{"compound": "orthorhombic ScOBr", "space_group": "No. 59", "system": "V(Br)^0 defect, Br-rich", "method": "r²SCAN+rVV10", "energy of formation with atoms fixed at their unrelaxed positions [eV]": 3.94, "total magnetic moment change ΔM [μB]": 1}
{"compound": "monoclinic RbPuBr6", "space_group": "No. 12", "method": "r²SCAN+rVV10", "average volume per atom [A^3/atom]": 35.3}
{"compound": "orthorhombic NiRuIr4", "space_group": "No. 47", "method": "r²SCAN", "average volume per atom [A^3/atom]": 13.5}
{"compound": "tetragonal Rb3TlBr4", "space_group": "No. 139", "method": "r²SCAN shifted to the HSE06 gap + spin-orbit coupling", "no(589 nm)": 1.83, "n (E ∥ c, λ = 589 nm)": 1.80}